Simulation summary

At the r2SCAN meta-GGA level, BaOs2P2 [I4/mmm] (face: (0 0 1)) shows a contribution of {001} to the surface area of the equilibrium crystal shape (ECS) of 37 %.